crystal, symmetry, case, functional, result
rhombohedral Ca3Ni3PdO8, "R-3m, no. 166", 600 K, r²SCAN+U, phonon thermal conductivity in the a direction inside one 100 nm grain 3.6 W/m-K; κ_L along b in a single 100 nm grain 3.6 W/m-K; κ_L ∥ c (within one 100 nm grain) 3.4 W/m-K
monoclinic Sc6P2TeSe3, "C2/m, no. 12", -, DFT-r2SCAN, "ε″ (interband, 0.5 eV) 36; ε″ (interband, 0.75 eV) 41; ε″ (interband, 1 eV) 18; ε″ (interband, 1.25 eV) 9.2; ε″ (interband, 1.5 eV) 6.3; ε″ (interband, 2 eV) 4.1"
tetragonal ZrRhPtGa, "I-4m2, no. 119", -, DFT-r2SCAN, bare plasma frequency ω_pl 2.45 eV; √⟨v_F²⟩ 5.42 ×10⁵ m/s; ρ_0 × λ 47.1 ×10⁻¹⁶ Ω m²; min. plasma freq. 1.87 eV; maximum plasma frequency 3.31 eV; resistivity–mean free path product along the best axis 28.4 ×10⁻¹⁶ Ω m²
Ag2CdO4, I41/amd, at 300 K, DFT-r2SCAN, phonon thermal conductivity in the a direction inside one 100 nm grain 13 W/m-K; κ_L along b in a single 100 nm grain 13 W/m-K; κ_L ∥ c (within one 100 nm grain) 1.3 W/m-K
trigonal ZrMo2S8, "P-3m1, no. 164", -, HSE06+D3(BJ), calculated E_g^dir 1.089 eV
Sc4Rh2Pd, R-3m, -, DFT-r2SCAN, calculated energy gap 0.00 eV
rhombohedral V3Fe2Ru2, "R-3m, no. 166", -, DFT-r2SCAN, μ_0M 0.38 T; spin polarization at the Fermi level 2 %
orthorhombic ScSb3S6, "Pbam, no. 55", -, r²SCAN+rVV10, net magnetization 0.00 μB per atom